Simulation summary

Q: What does r2SCAN+rVV10 give for a (001)-oriented surface of SrCl2·2H2O (C2/c, #15) (outermost layer H, subsurface O and H)?
A: The surface energy is 0.41 J/m^2.

Q: What does r2SCAN meta-GGA give for a (210)-oriented surface of Ba8O27Ta9 (P4/mmm, #123)?
A: The surface energy is 1.23 J/m^2.

Q: What does r2SCAN meta-GGA give for a (311)-oriented surface of CaGeO8P2 (C2/c, #15)?
A: The surface energy is 0.71 J/m^2.

Task: estimate the r2SCAN meta-GGA result for a (221)-oriented surface of Ca8N5 (C2/m, #12).
Answer: surface energy 0.59 J/m^2

Task: estimate the r2SCAN meta-GGA result for a (10-10)-oriented surface of IrMg3 (P6_3cm, #185) (outermost layer Mg, subsurface MgIr, Mg and IrMg3).
Answer: surface energy 1.18 J/m^2

Task: estimate the r2SCAN+rVV10 result for a (331)-oriented surface of CdTe (remark: may be polar).
Answer: surface energy 0.49 J/m^2

Q: What does r2SCAN meta-GGA give for a (30-2)-oriented surface of Rb2S7Sb4 (P2_1/c, #14)?
A: The surface energy is 0.17 J/m^2.

Task: estimate the HSE06 hybrid DFT result for a (110)-oriented surface of Mo8Ru (I4/mmm, #139) (13.2 Å film) (remark: doubtful: it includes the strain energy of another functional's geometry).
Answer: surface energy 3.33 J/m^2